First-principles data

- orthorhombic Mg2RhIrSn4 (Amm2): r²SCAN resistivity times mean free path along worst axis 26.8 ×10⁻¹⁶ Ω m²
- La3IrSb (Pnma): r²SCAN+rVV10 resistivity times mean free path along worst axis 54.6 ×10⁻¹⁶ Ω m²
- monoclinic Pd3Au2In2 (C2/m): r²SCAN resistivity times mean free path along worst axis 12.2 ×10⁻¹⁶ Ω m²
- tetragonal MgNiPt2 (I4/mmm): r²SCAN resistivity times mean free path along worst axis 13.2 ×10⁻¹⁶ Ω m², spin polarisation of current 57 %
- orthorhombic HfZr2N3 (Immm): r²SCAN resistivity times mean free path along worst axis 9.54 ×10⁻¹⁶ Ω m²
- tetragonal Au5In4Sn (I4/m): r²SCAN resistivity times mean free path along worst axis 11.2 ×10⁻¹⁶ Ω m²
- Ta2Pd9Sn (P4/mmm): r²SCAN resistivity times mean free path along worst axis 38.6 ×10⁻¹⁶ Ω m²
- Ba2Pd6AuSb (C2/m): r²SCAN resistivity times mean free path along worst axis 47.9 ×10⁻¹⁶ Ω m²
- tetragonal ZrRhAu2 (I4/mmm): r²SCAN resistivity times mean free path along worst axis 27.4 ×10⁻¹⁶ Ω m²
- hexagonal LaAl3Si2 (P6/mmm): r²SCAN resistivity times mean free path along worst axis 14.5 ×10⁻¹⁶ Ω m²
- tetragonal Nb4VGe3 (I4/mcm): r²SCAN resistivity times mean free path along worst axis 36.2 ×10⁻¹⁶ Ω m²
- monoclinic Ti4Mo2In3C3 (C2/c): r²SCAN resistivity times mean free path along worst axis 47.4 ×10⁻¹⁶ Ω m²
- monoclinic Ca3Y2TaN6 (C2/m): r²SCAN resistivity times mean free path along worst axis 25.7 ×10⁻¹⁶ Ω m², spin polarisation of current -24 %
- rhombohedral LaMg3Cu8 (R3m): r²SCAN resistivity times mean free path along worst axis 19.8 ×10⁻¹⁶ Ω m²
- MoCrRuPt (Pmmm): r²SCAN resistivity times mean free path along worst axis 9.43 ×10⁻¹⁶ Ω m², spin polarisation of current -22 %
- Ba2IrCu (Amm2): r²SCAN resistivity times mean free path along worst axis 153 ×10⁻¹⁶ Ω m²